First-principles data

- tetragonal V2LiH6 (I4/mmm): r²SCAN density 3.14 g cm⁻³, E_hull (compound itself excluded from the hull) -4 meV/atom, atomisation energy per atom 3.07 eV/atom, N(EF) 0.19 per eV per atom
- LiAuGa (P63/mmc): r²SCAN density 9.42 g cm⁻³, E_hull (compound itself excluded from the hull) -42 meV/atom, atomisation energy per atom 3.11 eV/atom, N(EF) 0.27 per eV per atom
- monoclinic FePbBr4 (C2/m): r²SCAN+rVV10 density 5.34 g cm⁻³, E_hull (compound itself excluded from the hull) 55 meV/atom, atomisation energy per atom 3.15 eV/atom
- tetragonal RhVLi2As2 (P-4m2): r²SCAN density 5.38 g cm⁻³, E_hull (compound itself excluded from the hull) 18 meV/atom, atomisation energy per atom 3.87 eV/atom, N(EF) 0.52 per eV per atom
- Fe2Pt (I4/mmm): r²SCAN density 12.83 g cm⁻³, E_hull (compound itself excluded from the hull) 51 meV/atom, atomisation energy per atom 5.20 eV/atom, N(EF) 0.86 per eV per atom
- rhombohedral Li6PN (R-3m): r²SCAN+rVV10 density 1.53 g cm⁻³, E_hull (compound itself excluded from the hull) 112 meV/atom, atomisation energy per atom 2.77 eV/atom
- monoclinic Tl4Sn2SiO11P2 (P21): r²SCAN+rVV10 density 6.17 g cm⁻³, atomisation energy per atom 4.89 eV/atom
- tetragonal RhLi2Si2 (I41/amd): r²SCAN density 4.08 g cm⁻³, E_hull (compound itself excluded from the hull) 144 meV/atom, atomisation energy per atom 4.01 eV/atom, N(EF) 0.31 per eV per atom